Computed values

1. orthorhombic MgB₄O₇ (magnesium tetraborate) in Cmcm, at a temperature of 600 K: DFT-r2SCAN phonon frequency below which 50% of the heat is carried for a grain size of 100 nm 171 cm-1, phonon frequency below which 90% of the heat is carried for a grain size of 100 nm 531 cm-1
2. monoclinic CuGeS₃ in P2₁/m, at a temperature of 600 K: r2SCAN+rVV10 phonon frequency below which 50% of the heat is carried for a grain size of 100 nm 74 cm-1, phonon frequency below which 90% of the heat is carried for a grain size of 100 nm 145 cm-1
3. monoclinic NbOBr₂ (niobium oxide dibromide) in C2, at a temperature of 300 K: r2SCAN+rVV10 phonon frequency below which 50% of the heat is carried for a grain size of 100 nm 80 cm-1, phonon frequency below which 90% of the heat is carried for a grain size of 100 nm 608 cm-1
4. IrPS in P213, at 300 K: DFT-r2SCAN phonon frequency below which 50% of the heat is carried for a grain size of 100 nm 111 cm-1, phonon frequency below which 90% of the heat is carried for a grain size of 100 nm 176 cm-1
5. cubic Sr₂Ge (distrontium germanide) in Fm3̄m, at a temperature of 300 K: DFT-r2SCAN phonon frequency below which 50% of the heat is carried for a grain size of 100 nm 64 cm-1, phonon frequency below which 90% of the heat is carried for a grain size of 100 nm 104 cm-1
6. triclinic Na₂BSO₄F₃ in P1̄, at a temperature of 300 K: DFT-r2SCAN phonon frequency below which 50% of the heat is carried for a grain size of 100 nm 50 cm-1, phonon frequency below which 90% of the heat is carried for a grain size of 100 nm 185 cm-1
7. orthorhombic silicon phosphide in Cmc2₁, at a temperature of 300 K: r2SCAN+rVV10 phonon frequency below which 50% of the heat is carried for a grain size of 100 nm 113 cm-1, phonon frequency below which 90% of the heat is carried for a grain size of 100 nm 206 cm-1
8. β′-lithium nickel phosphate, at a temperature of 300 K: r2SCAN+U phonon frequency below which 50% of the heat is carried for a grain size of 100 nm 117 cm-1, phonon frequency below which 90% of the heat is carried for a grain size of 100 nm 245 cm-1
9. tetragonal Hf₂NiRuSb₂ in I4̄2d, at a temperature of 300 K: DFT-r2SCAN phonon frequency below which 50% of the heat is carried for a grain size of 100 nm 78 cm-1, phonon frequency below which 90% of the heat is carried for a grain size of 100 nm 155 cm-1
10. monoclinic La₄N₂S₃ in C2/m, at a temperature of 300 K: r2SCAN+rVV10 phonon frequency below which 50% of the heat is carried for a grain size of 100 nm 66 cm-1, phonon frequency below which 90% of the heat is carried for a grain size of 100 nm 149 cm-1
11. orthorhombic CaGa₂Te₄ in Cccm, at a temperature of 600 K: r2SCAN+rVV10 phonon frequency below which 50% of the heat is carried for a grain size of 100 nm 38 cm-1, phonon frequency below which 90% of the heat is carried for a grain size of 100 nm 100 cm-1
12. monoclinic BaCa₅Te₆ in C2/m, at a temperature of 300 K: r2SCAN+rVV10 phonon frequency below which 50% of the heat is carried for a grain size of 100 nm 51 cm-1, phonon frequency below which 90% of the heat is carried for a grain size of 100 nm 98 cm-1
13. tetragonal HfGeO₄ (hafnium germanate) in I4₁/amd, at a temperature of 600 K: DFT-r2SCAN phonon frequency below which 50% of the heat is carried for a grain size of 100 nm 91 cm-1, phonon frequency below which 90% of the heat is carried for a grain size of 100 nm 332 cm-1
14. tetragonal YAgCr₂O₈ in I4̄, at a temperature of 600 K: DFT-r2SCAN phonon frequency below which 50% of the heat is carried for a grain size of 100 nm 66 cm-1, phonon frequency below which 90% of the heat is carried for a grain size of 100 nm 416 cm-1
15. rhombohedral CuInF₆ in R3̄, at a temperature of 600 K: DFT-r2SCAN phonon frequency below which 50% of the heat is carried for a grain size of 100 nm 60 cm-1, phonon frequency below which 90% of the heat is carried for a grain size of 100 nm 172 cm-1
16. orthorhombic ZnMnScS₄ in Imma, at a temperature of 600 K: DFT-r2SCAN phonon frequency below which 50% of the heat is carried for a grain size of 100 nm 61 cm-1, phonon frequency below which 90% of the heat is carried for a grain size of 100 nm 159 cm-1